crystal; symmetry; theory; result
trigonal KFr2At3; P-3m1, trigonal; r2SCAN shifted to the HSE06 gap with spin–orbit coupling; "ordinary index no at 589 nm (E ⊥ c) 1.92; refractive index for 589 nm light polarised parallel to the c-axis 1.94"
MgHg3Te4; P-43m; r2SCAN+rVV10; cell volume per atom 34.4 Å^3/atom